Simulation summary

Calculations on H5As3O10 (#2) with r2SCAN and r2SCAN+rVV10 (remark: has imaginary modes) yield an electronic permittivity of 2.92, a refractive index of 1.71, a birefringence of 0.083, a reflectance below the gap of 0.068, an electronic polarisability of 16.6 Å³ per formula unit and a highest polar longitudinal frequency of 3529 cm-1. Calculations on CdSnAsP (#24) (at 300 K) with r2SCAN+rVV10 yield a lattice thermal conductivity of 11 W/(m K), an isotopically pure lattice thermal conductivity of 11 W/(m K), a lattice thermal conductivity in 100 nm grains of 3.6 W/(m K), a lattice thermal diffusivity of 7.3 mm²/s, an isochoric heat capacity of 1.45 MJ/(m³ K) and a heat capacity weighted anharmonic linewidth percent of frequency of 1.0. With r2SCAN meta-GGA, we obtain for BiTiSbO6 (#149) a refractive indices for light polarised (across c) of 2.347 and a refractive indices for light polarised (along c) of 2.280. With r2SCAN meta-GGA, we obtain for Zr2FeZn (#123) an absorption of a small sphere in water (400 to 700 nm) of 13 μm²/μm³ and an absorption of a small sphere in water (700 to 1350 nm) of 5.7 μm²/μm³.